Simulation summary

When a film, in (110) orientation, of Nb3Au2 (around 10 angstroms thick, outermost niobium swapped out for titanium) is calculated with GGA-PBEsol, the work function is 4.4 eV. We ran r²SCAN on the (0001) surface of LaYAg2Sn2 (P3m1) (ending in half a plane of La over Ag) and found that its work function is 2.0 eV. When the (001) surface plane of W2NiB2 (Immm) (top layer W, then W) is calculated with r²SCAN, the work function is 4.8 eV. When the (012) surface of PtGa (Pnma) is calculated with r²SCAN, the work function is 4.5 eV. When the (411) surface plane of tetragonal pentamolybdenum trisilicide is calculated with r²SCAN, the work function is 4.3 eV. When the (011) surface plane of SrMo6Se4S4 (P1) (top layer half a layer of Se, then S) is calculated with r²SCAN, the work function is 5.1 eV. When the (11-20) surface of Sc4Zn3Al (R-3m) (4.7 Å film) is calculated with r²SCAN, the work function is 3.6 eV. When the (100) surface plane of LaAuZn2Ge (I4mm) (8.5 Å thin film) is calculated with TM, the work function is 3.5 eV.